Computed values

| Compound | Symmetry | System | Method | Result |
|---|---|---|---|---|
| calcium bismuth oxide (CaBi$_{2}$O$_{6}$) | P$\bar{3}$1m, trigonal | evaluated at temperature T = 600 K | r2SCAN | frequency at 50% cumulative lattice thermal conductivity 65 cm⁻¹; frequency at 90% cumulative lattice thermal conductivity 197 cm⁻¹ |
| KNaAl2O(AsO4)2 | Pnma | at 300 K | r2SCAN | frequency at 90% cumulative lattice thermal conductivity 550 cm⁻¹ |
| CuMnAsS$_{4}$ | Imma, orthorhombic | evaluated at temperature T = 300 K | r2SCAN | frequency at 50% cumulative lattice thermal conductivity 44 cm⁻¹; frequency at 90% cumulative lattice thermal conductivity 138 cm⁻¹ |
| Cu$_{2}$CdSnSeS$_{3}$ | Cm, monoclinic | evaluated at temperature T = 300 K | r2SCAN | frequency at 50% cumulative lattice thermal conductivity 30 cm⁻¹; frequency at 90% cumulative lattice thermal conductivity 57 cm⁻¹ |
| barium magnesium oxide (Ba$_{2}$MgO$_{3}$) | C2/c, monoclinic | evaluated at temperature T = 300 K | r2SCAN | frequency at 50% cumulative lattice thermal conductivity 43 cm⁻¹; frequency at 90% cumulative lattice thermal conductivity 296 cm⁻¹ |
| Y$_{2}$(CN$_{2}$)$_{3}$ | R$\bar{3}$c, rhombohedral | evaluated at temperature T = 300 K | r2SCAN | frequency at 50% cumulative lattice thermal conductivity 59 cm⁻¹ |
| GaAsO4 | C2221 | at 600 K | r2SCAN | frequency at 50% cumulative lattice thermal conductivity 47 cm⁻¹ |
| bismuth indium tin selenide (Bi$_{3}$InSn$_{2}$Se$_{8}$) | C2/m, monoclinic | evaluated at temperature T = 300 K | r²SCAN+rVV10 | frequency at 50% cumulative lattice thermal conductivity 26 cm⁻¹; frequency at 90% cumulative lattice thermal conductivity 96 cm⁻¹ |
| strontium copper chloride (Sr$_{2}$CuCl$_{6}$) | P2$_{1}$/c, monoclinic | evaluated at temperature T = 300 K | r²SCAN+rVV10 | frequency at 50% cumulative lattice thermal conductivity 30 cm⁻¹; frequency at 90% cumulative lattice thermal conductivity 97 cm⁻¹ |
| TiIrZnAl intermetallic | F$\bar{4}$3m, cubic | evaluated at temperature T = 600 K | r2SCAN | frequency at 50% cumulative lattice thermal conductivity 71 cm⁻¹; frequency at 90% cumulative lattice thermal conductivity 268 cm⁻¹ |
| ordered BeTe$_{0.6}$Se$_{0.4}$ | I$\bar{4}$m2, tetragonal | evaluated at temperature T = 600 K | r2SCAN | frequency at 50% cumulative lattice thermal conductivity 79 cm⁻¹; frequency at 90% cumulative lattice thermal conductivity 139 cm⁻¹ |
| spinel CdFe2O4 | Fd-3m | at 300 K | r²SCAN+U | frequency at 50% cumulative lattice thermal conductivity 56 cm⁻¹; frequency at 90% cumulative lattice thermal conductivity 187 cm⁻¹ |
| TiSi2-type RuAl$_{2}$ | - | evaluated at temperature T = 600 K | r2SCAN | frequency at 50% cumulative lattice thermal conductivity 115 cm⁻¹; frequency at 90% cumulative lattice thermal conductivity 297 cm⁻¹ |
| bixbyite La$_{2}$O$_{3}$ | - | evaluated at temperature T = 300 K | r2SCAN | frequency at 50% cumulative lattice thermal conductivity 42 cm⁻¹; frequency at 90% cumulative lattice thermal conductivity 103 cm⁻¹ |
| holmium scandium oxide (Ho$_{3}$ScO$_{6}$) | R$\bar{3}$, rhombohedral | evaluated at temperature T = 300 K | r2SCAN | frequency at 50% cumulative lattice thermal conductivity 55 cm⁻¹; frequency at 90% cumulative lattice thermal conductivity 105 cm⁻¹ |
| chromium titanium oxide (Cr$_{2}$TiO$_{4}$) | I4$_{1}$/amd, tetragonal | evaluated at temperature T = 600 K | r²SCAN+U | frequency at 50% cumulative lattice thermal conductivity 93 cm⁻¹; frequency at 90% cumulative lattice thermal conductivity 317 cm⁻¹ |
| Tb$_{3}$Si$_{2}$S$_{8}$I | C2/c, monoclinic | evaluated at temperature T = 600 K | r2SCAN | frequency at 50% cumulative lattice thermal conductivity 32 cm⁻¹; frequency at 90% cumulative lattice thermal conductivity 205 cm⁻¹ |
| 2H-AuAlO$_{2}$ | - | evaluated at temperature T = 300 K | r2SCAN | frequency at 50% cumulative lattice thermal conductivity 110 cm⁻¹; frequency at 90% cumulative lattice thermal conductivity 356 cm⁻¹ |
| VSiF$_{6}$ | R$\bar{3}$, rhombohedral | evaluated at temperature T = 300 K | r²SCAN+U | frequency at 50% cumulative lattice thermal conductivity 69 cm⁻¹; frequency at 90% cumulative lattice thermal conductivity 159 cm⁻¹ |
| ZrTeO$_{5}$ | C2/c, monoclinic | evaluated at temperature T = 600 K | r2SCAN | frequency at 50% cumulative lattice thermal conductivity 95 cm⁻¹; frequency at 90% cumulative lattice thermal conductivity 246 cm⁻¹ |
| platinum selenide (PtSe) | P4$_{2}$/mmc, tetragonal | evaluated at temperature T = 300 K | r2SCAN | frequency at 50% cumulative lattice thermal conductivity 45 cm⁻¹; frequency at 90% cumulative lattice thermal conductivity 97 cm⁻¹ |
| zircon-type NbBO$_{4}$ | - | evaluated at temperature T = 600 K | r2SCAN | frequency at 50% cumulative lattice thermal conductivity 117 cm⁻¹; frequency at 90% cumulative lattice thermal conductivity 310 cm⁻¹ |
| Sc$_{2}$GeO$_{5}$ | C2/c, monoclinic | evaluated at temperature T = 300 K | r2SCAN | frequency at 50% cumulative lattice thermal conductivity 67 cm⁻¹; frequency at 90% cumulative lattice thermal conductivity 144 cm⁻¹ |
| RbEu(SO$_{4}$)$_{2}$ | C2/c, monoclinic | evaluated at temperature T = 600 K | r2SCAN | frequency at 50% cumulative lattice thermal conductivity 42 cm⁻¹; frequency at 90% cumulative lattice thermal conductivity 180 cm⁻¹ |
| NaGaGe$_{2}$O$_{6}$ clinopyroxene | - | evaluated at temperature T = 600 K | r2SCAN | frequency at 50% cumulative lattice thermal conductivity 66 cm⁻¹; frequency at 90% cumulative lattice thermal conductivity 287 cm⁻¹ |
| BiRhSe | P213 | at 300 K | r2SCAN | frequency at 50% cumulative lattice thermal conductivity 49 cm⁻¹; frequency at 90% cumulative lattice thermal conductivity 93 cm⁻¹ |
| monoclinic Ba$_{2}$TiO$_{4}$ | - | evaluated at temperature T = 300 K | r2SCAN | frequency at 50% cumulative lattice thermal conductivity 40 cm⁻¹; frequency at 90% cumulative lattice thermal conductivity 289 cm⁻¹ |
| Ta$_{2}$Ru$_{3}$Sn$_{2}$ intermetallic | R3m, rhombohedral | evaluated at temperature T = 600 K | r2SCAN | frequency at 50% cumulative lattice thermal conductivity 66 cm⁻¹; frequency at 90% cumulative lattice thermal conductivity 154 cm⁻¹ |
| SrCoP$_{2}$O$_{7}$ | P2$_{1}$/c, monoclinic | evaluated at temperature T = 600 K | r²SCAN+U | frequency at 50% cumulative lattice thermal conductivity 57 cm⁻¹; frequency at 90% cumulative lattice thermal conductivity 160 cm⁻¹ |
| OsAl2 | I4/mmm | at 600 K | r2SCAN | frequency at 50% cumulative lattice thermal conductivity 96 cm⁻¹; frequency at 90% cumulative lattice thermal conductivity 312 cm⁻¹ |
| chromium uranium selenide (CrUSe$_{3}$) | Pnma, orthorhombic | evaluated at temperature T = 600 K | r2SCAN | frequency at 50% cumulative lattice thermal conductivity 33 cm⁻¹; frequency at 90% cumulative lattice thermal conductivity 125 cm⁻¹ |
| In$_{2}$GeTe | I$\bar{4}$2d, tetragonal | evaluated at temperature T = 600 K | r²SCAN+rVV10 | frequency at 50% cumulative lattice thermal conductivity 28 cm⁻¹; frequency at 90% cumulative lattice thermal conductivity 75 cm⁻¹ |